Computed values

BaLaMgRuO6 (R3); r2SCAN meta-GGA; unit cell volume (hexagonal axes, 30 atoms): 380.1 Å³
Ni2Bi3 (No. 12); r2SCAN meta-GGA; volume of the conventional unit cell: 436.6 Å³; number of formula units Z: 4
SrS2 (strontium disulfide) (No. 140); r2SCAN+rVV10; unit cell volume (Z = 4): 283.8 Å³
Co8GeSi7 (No. 146); GFN1-xTB (tight binding); conventional cell volume (hexagonal axes): 554.8 Å³; number of formula units Z: 3
Ca3Rh2As2 (No. 57); r2SCAN meta-GGA; unit cell volume: 588.3 Å³; number of formula units Z: 4
LiHg2TlTe4 (No. 5); PET-OMAD-S (machine-learned potential); conventional cell volume: 541.9 Å³; number of formula units Z: 2
Cs2TaNBr4 (No. 99); HSEsol; cell volume V: 276.9 Å³; number of atoms in the cell: 8
Rb2Mo3Se7 (No. 150); r2SCAN meta-GGA; cell volume (12 atoms): 338.0 Å³; volume per atom: 28.17 Å³
K3SbO3 (No. 198); r2SCAN meta-GGA; unit cell volume: 584.4 Å³; number of atoms in the cell: 28
Ag4SrPbO4 (No. 5); r2SCAN meta-GGA; unit cell volume (20 atoms): 359.6 Å³
GdPd2Si2 (No. 139); CHGNet 0.3.0 (machine-learned potential); unit cell volume: 174.6 Å³; number of atoms in the cell: 10; volume per atom: 17.46 Å³
MgSc6Ir5 (No. 71); SevenNet-0 (machine-learned potential); cell volume V: 421.2 Å³; number of formula units Z: 2
K2Na4(O2)3 (No. 187); HSE06 hybrid DFT; conventional cell volume (Z = 1): 174.6 Å³
Ga5AlN2As4 (No. 156); r2SCAN meta-GGA; unit cell volume: 225.6 Å³; number of atoms in the cell: 12
Sr2HfTiO6 (P4/mmm); GGA-PBE; cell volume V (10 atoms): 132.6 Å³; volume per atom: 13.26 Å³
Ge2SeSO6 (No. 6); GGA-PBEsol; cell volume: 155.9 Å³; number of formula units Z: 1
ZrCu5Sb (No. 123); HSE06 hybrid DFT; conventional cell volume: 116.1 Å³; number of atoms in the cell: 7
Pb4Sn3Ge (No. 215); MACE-MPA-0 (machine-learned potential); unit cell volume: 298.8 Å³; number of formula units Z: 1; volume per atom: 37.36 Å³
CrNiAg2 (No. 99); r2SCAN meta-GGA; unit cell volume: 351.6 Å³; number of atoms in the cell: 24
Ba2HfZrAu4Ga4 (No. 44); SevenNet-l3i5 (machine-learned potential); unit-cell volume (24 atoms): 572.2 Å³
YCuGa6 (No. 123); r2SCAN meta-GGA; unit cell volume (8 atoms): 142.6 Å³; volume per atom: 17.83 Å³
Co2Ga2Ge (P-3m1); GGA-PBEsol; unit cell volume: 66.69 Å³; number of formula units Z: 1
Heusler HfRu2Sn (No. 225); optPBE-vdW; volume of the conventional unit cell: 269.3 Å³; number of atoms in the cell: 16
ZrNbCN (R3m); LAK; cell volume (hexagonal axes): 145.9 Å³; number of formula units Z: 3
hexagonal tungsten(VI) oxide (No. 191); PET-OMat-S (machine-learned potential); unit-cell volume (Z = 3): 187.8 Å³
NaScPaSe4 (Imma); r2SCAN+rVV10; unit cell volume: 796.3 Å³; number of formula units Z: 4; volume per atom: 28.44 Å³
C6H6N4 (No. 14); r2SCAN+rVV10; unit cell volume: 300.5 Å³; number of formula units Z: 2
Ca2ZrSnO6 (Amm2); MACE-MPA-0 (machine-learned potential); cell volume V (Z = 2): 301.1 Å³
Zr2AuAg (No. 139); GGA-PBEsol; volume of the unit cell: 150.9 Å³; number of atoms in the cell: 8; volume per atom: 18.86 Å³
Eu3S2F4 (No. 139); r2SCAN meta-GGA; volume of the unit cell (18 atoms): 307.8 Å³
CaPbO2S (No. 99); AM05; cell volume V (5 atoms): 93.16 Å³
Pb2SSe (No. 99); DFT-LDA; cell volume V: 103.5 Å³; number of formula units Z: 1; volume per atom: 25.87 Å³